DFT results

Compound  Space group  System  Theory  Remark  Result
C26H30N2NiO4P2S4  P-1  -  r2SCAN+rVV10  -  electrons per atom (filled shells, S 3p) 4.6; band centre from the valence band top (filled shells, S 3p) -2.23 eV
AgTeSe3  C2/m  electrons  HSE06 with spin–orbit coupling  -  highest power factor over relaxation time (with a coefficient of at least 100 microvolt per K, 300 K) 4.4 ×10¹⁰ W/(m K² s)
Ca3Mg2Fe(CO3)6  P-1  -  r2SCAN+U  without LO-TO splitting  highest zone-center phonon frequency 1557 cm-1
Ca5Si2Bi  Fmmm  neutral Si vacancy, 32-atom cell  GGA-PBEsol  -  density of states within about 0.4 eV of the Fermi level 0.461 states/eV per atom
RbZn2GaSe3S  C2/c  -  r²SCAN  -  formation energy -1.01 eV/atom
ordered In0.5Al0.5P0.25As0.75  R3m  -  SevenNet-0 (machine-learned potential)  -  lowest optical phonon at the zone centre (negative if imaginary) 45.36 cm⁻¹
CdZn2Se3  Cc  -  r2SCAN and r2SCAN+rVV10  signs depend on the cell's orientation  Pockels coefficient (r42) 1.65 pm/V; Pockels coefficient (r51) 1.62 pm/V; Pockels coefficient (r53) -0.06 pm/V
La2Bi7O14  P1  -  r2SCAN shifted to the HSE06 gap  -  calculated onset above band gap 0.13 eV; onset of direct absorption at 10 per μm 1.28 eV; direct absorption at 589 nm 4.9 per μm; efficiency of an ideal solar cell 0.5 μm thick by direct absorption 27.8 %